## Sr5Bi2Se2S6 [P-3m1]
r2SCAN+rVV10 results
B_0: 44 GPa

## HgGa4Sb4Te [R3m]
HSE results
calculated E_g (direct): 0.57 eV
calculated SOC-corrected band gap: 0.30 eV

## Ag2CuAl [P4/mmm]
r²SCAN results
volume per atom: 15.2 Å³ per atom

## MgAuZn2Se4 [I-42m]
HSE results
lowest zone-centre optic mode frequency (negative when imaginary): 38.52 1/cm